According to r²SCAN+U, K2NpI4Cl2 (C2/m) has an electric field gradient Vzz at K of -1.05 ×10²¹ V/m², a K quadrupolar asymmetry parameter ηQ of 0.00, a K NQCC (absolute value) of 1.53 MHz, a highest nuclear quadrupole resonance frequency of potassium of 0.763 MHz, an electric field gradient Vzz at I of 13.1 ×10²¹ V/m² and an I quadrupolar asymmetry parameter ηQ of 0.57.
At the r²SCAN+rVV10 with HSE06 band edges level, Be incorporated on the In sublattice in zincblende InP (F-43m) shows a (0/−) thermodynamic transition level above the valence band edge of 0.04 eV and a (0/−) thermodynamic transition level below the conduction band edge of 1.37 eV. When InP (F-43m) is measured, the defect level above the valence band is 41 meV (for Be, acceptor, cation site, photoluminescence).
At the r²SCAN level, CaAl12Si4O27 (P-3) (temperature: 600 K) shows a lattice thermal conductivity (κl) along [100] of 5.0 W/m-K, a κph ∥ b of 5.0 W/m-K and a κL along c of 5.0 W/m-K.
According to HSE06, Si5C (P3m1) (at 2 GPa) has a theoretical energy gap of 0.00 eV.
At the r²SCAN+rVV10 shifted to the HSE06 gap level, C2H14B2N2 (P2_1/c) shows a 589 nm refractive index along an indicatrix axis inclined at 23° to a of 1.54, an index of refraction for b-polarized light (589 nm) of 1.55 and a n(589 nm) at 29° from c of 1.56.
According to rVV10, a two-dimensional (2D) nanosheet of Pb3CdSSe3 (Imm2) (thickness 1 layer) has a cleaving energy of 0.50 J m-2.
At the r²SCAN level, PdTiF6 (R-3) shows a bulk elastic modulus of 21 GPa.
At the r²SCAN level, Ho2RhSi3 (P6_3/mmc) shows a ħΩ_p of 2.9 eV, a square root of the mean-square Fermi velocity of 0.50 ×10⁶ m/s, an electronic density of states N(EF) for both spin directions of 0.23 per eV per atom, an electron–phonon mass-enhancement parameter λ of 0.25, a transport e-ph coupling strength (λtr) of 0.25 and a λtr-weighted median phonon energy of 19 meV.